| Crystal | Space group | Case | Method | κ$_L$ along c at 300 K (HSE06, phonon BTE) [W/(m K)] |
|---|---|---|---|---|
| tetragonal lithium metaborate | - | temperature: 300 | DFT-HSE06 | 38.33 |
| ZnAlSbTe | Pca21 | temperature: 300 | DFT-HSE06 | 12.54 |
| MgSi$_{10}$C$_{10}$ | P3m1, No. 156 | temperature: 300 | DFT-HSE06 | 49.34 |